First-principles data

Q: What does r2SCAN give for MgBiLiF6 in P-31c?
A: The 6s orbital population per Bi atom (occupied states) is 1.9, the occupied Bi 6s band center relative to the valence band maximum is -7.01 eV, the 6p orbital population per Bi atom (occupied states) is 0.9, the occupied Bi 6p band center relative to the valence band maximum is -4.04 eV, the 2p orbital population per F atom (occupied states) is 5.7 and the occupied F 2p band center relative to the valence band maximum is -2.69 eV.